Computed values

[PBEsol+D3(BJ)] SnGe2SiTe2S6 (space group P1) (remark: doubtful: it includes the strain energy of another functional's geometry): energy of mixing from SnGe2SiTe8 and SnGe2SiS8 in the P-4 structure = 22.92 meV/atom
[r²SCAN with HSE06 band edges] CuAlTeS (space group Cc), V_Al center: unpaired electrons (charge -2) = 1, unpaired electrons (charge -3) = 0.00
[r²SCAN] Y3Rh2Al9 (space group Immm): states at the Fermi level = 0.28 per eV per atom
[r²SCAN] ScCu2Zn2 (space group I4/mmm): resistivity times mean free path along worst axis = 10.4 ×10⁻¹⁶ Ω m²
[r²SCAN] InSi23 (space group Pm-3n): states at the Fermi level = 0.19 per eV per atom
[r²SCAN] silver(I) sulfate (space group I-42m): isochoric specific heat at 298 K = 0.406 J/(g K)
[r²SCAN+rVV10] Rh(111) [Fm-3m] on KLaO2(0001) [R-3m], lattice match 2: shortest distance across = 3.29 Å, interface dipole = 3.27 eV
[r²SCAN] BeCdSi2P4 (space group Ama2): volume = 19.2 Å³/atom
[r²SCAN+rVV10] germanium ditelluride (space group I-42d), (101)-oriented surface, outermost layer half a layer of Te, subsurface Te and Ge, from the bulk band edges: surface ionization energy = 4.90 eV
[r²SCAN + spin-orbit coupling] MgHg3Te4 (space group I-42m) (remark: The undoped crystal's own electrons and holes change the coefficient by 10 μV/K or more up to 10¹⁸ per cm³ at 300 K, up to 10¹⁹ at 600 K and up to 10¹⁹ at 900 K, and the second set's often at heavier doping and lower temperature too. Those values, of which some even have their sign reversed, hang on the gap, and on giving electrons and holes the same relaxation time. r2SCAN usually makes a gap too narrow. HSE06 gives these bands a gap of 0.54 eV): undoped Seebeck coefficient (a, 300 K) = -266 μV/K, undoped Seebeck coefficient (a, 600 K) = -142 μV/K, undoped Seebeck coefficient (a, 900 K) = -105 μV/K, undoped Seebeck coefficient (c, 300 K) = -261 μV/K, undoped Seebeck coefficient (c, 600 K) = -138 μV/K, undoped Seebeck coefficient (c, 900 K) = -101 μV/K
[r²SCAN] TaCrP (space group Pnma), (100) surface, ending in P over Cr: surface energy = 2.37 J/m2
[r²SCAN+rVV10] CuPd3O8 (space group C2/m): largest spin moment within a sphere = 0.42 μB
[r²SCAN] Cu2CrTi3S8 (space group R-3m): quadrupole coupling size (Cr) = 4.58 MHz, highest NQR line (Cr) = 2.29 MHz, field gradient Vzz (Ti) = -1.61 ×10²¹ V/m², field gradient's asymmetry (Ti) = 0.42, quadrupole coupling size (Ti) = 9.59 MHz, highest NQR line (Ti) = 2.02 MHz
[r²SCAN] lithium strontium germanate (space group P3121): calculated least direct gap = 4.71 eV
[r²SCAN] Ag2SnGeS4 (space group Pmn21): mean Bader basin volume (Ag) = 21.7 Å³, mean Bader basin volume (Sn) = 24.9 Å³, mean Bader basin volume (Ge) = 13.2 Å³, mean Bader basin volume (S) = 26.4 Å³
[r²SCAN+rVV10] Rb2CuTaS4 (space group Fddd): energy above hull = 0.0 meV/atom, cohesive energy = 4.58 eV/atom, density = 4.11 g/cm³, formation energy with spin-orbit coupling = -1.269 eV/atom